First-principles data

tetragonal ErFe2Si2 (erbium iron silicide) [I4/mmm], (100) surface, t_film = 5.8 Å by PBEsol+DMFT => electronic specific-heat coefficient γ 41.225 mJ/(mol K²)
cubic Pd16Se7 (palladium selenide) [I-43m] by r²SCAN, quasi-harmonic to first order, at constant pressure, with the electrons' part, if any => heat capacity at constant pressure at 300 K (r2SCAN) 570 J/(mol K)
tetragonal ScCr2Si2 (scandium chromium silicide) [I4/mmm], with the lattice vectors of SmCr2Si2 by PBEsol+DMFT => electronic specific-heat coefficient γ 42.090 mJ/(mol K²)
monoclinic intermetallic Sr3Pd3Cu [C2/m] by r2SCAN => energy above the ground-state hull 34 meV per atom, cohesion energy 3.57 eV per atom, density of states at the Fermi level 0.30 per eV per atom, bare electronic specific heat coefficient γ 4.90 mJ/(mol K²), mass density 6.20 g/cm³
Rb2Pb3I8 [C2/m] by r²SCAN+rVV10 => phonon entropy at 50 K 235 J/(mol K), phonon entropy at 100 K 428 J/(mol K), phonon entropy at 200 K 644 J/(mol K), phonon entropy at 298 K 771 J/(mol K), phonon entropy at 600 K 997 J/(mol K), phonon entropy at 1000 K 1162 J/(mol K)
monoclinic HfZrMnSi2 (hafnium zirconium manganese silicide) [C2/m] by r2SCAN => energy above the ground-state hull 44 meV per atom, cohesion energy 5.71 eV per atom, density of states at the Fermi level 0.44 per eV per atom, bare electronic specific heat coefficient γ 5.25 mJ/(mol K²), mass density 7.68 g/cm³, formation energy E_f calculated with spin–orbit coupling (SOC) -0.783 eV per atom
melt-quenched amorphous Li–O–B (23.6 at.% Li, 50.6 at.% O and 25.9 at.% B) by r²SCAN+rVV10 (remark: a learned potential made the glass) => S_vib(300 K) 1.58 k_B per atom, zero-point energy 110 meV per atom
cubic TiV2O4 (titanium vanadium oxide) [Fd-3m] by r²SCAN+U => heat capacity C_v at 50 K 10.5 J/(mol K), heat capacity C_v at 100 K 44.1 J/(mol K), heat capacity C_v at 200 K 102.2 J/(mol K), heat capacity C_v at 298 K 132.3 J/(mol K), heat capacity C_v at 600 K 161.7 J/(mol K), heat capacity C_v at 1000 K 169.4 J/(mol K)
orthorhombic BaVSe3 (barium vanadium selenide) [Cmc2_1] by r²SCAN+rVV10 => energy above the ground-state hull 0.0 meV per atom, cohesion energy 4.54 eV per atom, density of states at the Fermi level 0.04 per eV per atom, bare electronic specific heat coefficient γ 0.50 mJ/(mol K²), mass density 5.65 g/cm³
hexagonal plutonium(III) oxysulfide (Pu2O2S) [P6_3/mmc] by r2SCAN => energy above the ground-state hull 24 meV per atom, cohesion energy 6.12 eV per atom, density of states at the Fermi level 0.07 per eV per atom, bare electronic specific heat coefficient γ 0.85 mJ/(mol K²), mass density 10.21 g/cm³ [experiment: Pu2O2S (P-3m1): density = 9.95 g/cm³ (X-ray)]
tetragonal PdVO4 (palladium vanadium oxide) [I4_1md] by r2SCAN => energy above the ground-state hull 89 meV per atom, cohesion energy 4.93 eV per atom, density of states at the Fermi level 0.03 per eV per atom, bare electronic specific heat coefficient γ 0.42 mJ/(mol K²), mass density 5.98 g/cm³
trigonal calcium bismuthide (Ca3Bi2) [P-3m1] by r²SCAN+rVV10 => phonon entropy at 50 K 40.5 J/(mol K), phonon entropy at 100 K 95.0 J/(mol K), phonon entropy at 200 K 170.0 J/(mol K), phonon entropy at 298 K 217.5 J/(mol K), phonon entropy at 600 K 303.0 J/(mol K), phonon entropy at 1000 K 366.5 J/(mol K)